| Formula | Symmetry | System | Method | Maximum host-atom displacement [angstrom] |
|---|---|---|---|---|
| AuCZr3 | No. 63 | neutral H_i, 30-atom supercell | r2SCAN | 0.034 |